First-principles data

With r2SCAN+rVV10, we obtain for neutral Vac_Ga in YGaF₆ (space group Fm3̄m) (vs. pure elements, 32 atoms/cell) an E_form of 16.57 eV.

With r2SCAN + spin-orbit coupling, we obtain for electrons in YZnSn (space group P63/mmc) (remark: The undoped crystal's own electrons and holes change the coefficient by 10 μV/K or more up to 10²¹ per cm³ at 300 K, up to 10²¹ at 600 K and up to 10²¹ at 900 K, and the second set's often at heavier doping and lower temperature too. Those values hang on the overlap, and on giving electrons and holes the same relaxation time. r2SCAN can close a real gap. HSE06 gives these bands no gap) a maximum S²σ/τ at 900 K of 10 ×10¹⁰ W/(m K² s).

With r2SCAN+rVV10, we obtain for Ag2HgSnTe2S2 (space group C2) an effective electron mass in the b direction of 0.067 m0, a me* (32° from c*) of 0.085 m0 and an electron effective mass in a direction tilted 32 degrees from the a axis of 0.11 m0.

With DFT-HSE06, we obtain for LiScPdNi (space group F4̄3m) (same cell size and shape as MgScPdNi) a magnetic moment per atom of 0.00 μB per atom.

Calculations on SrHfP₂ (space group R3m) with DFT-HSE06 yield a computed Eg (with SOC) of 0.00 eV.

Calculations on a (21̄1̄6) slab of NASICON-type magnesium titanium phosphate with DFT-r2SCAN (remark: may be polar) yield a surface energy σ of 0.98 J/m^2.

With r2SCAN+rVV10, we obtain for C₁₂H₁₀MnN₂O₆ (space group C2/c) an abs(CQ) for Mn of 28.3 MHz and a highest NQR transition frequency for Mn of 8.11 MHz.

With r2SCAN+U, we obtain for Mn₂O(BO₃) (space group P2₁/c) a calculated density of 4.25 g/cm³ and a formation energy ΔEcp relative to the most competing phases of -9 meV per atom.